* Ag4C2S3O3 (space group Pm, No. 6): DFT-PBEsol unit cell volume 213.5 Å³, number of atoms in the cell 12, volume per atom 17.79 Å³
* Al9Ru16Ta7 (space group P4/mmm, No. 123): DFT-r2SCAN volume of the unit cell (32 atoms) 459.8 Å³, volume per atom 14.37 Å³
* LaH2F (space group Fm-3m, No. 225): DFT-r2SCAN volume of the unit cell (16 atoms) 178.2 Å³
* KClF6 (space group R-3, No. 148): DFT-HSE06 unit cell volume (hexagonal axes, Z = 3) 360.9 Å³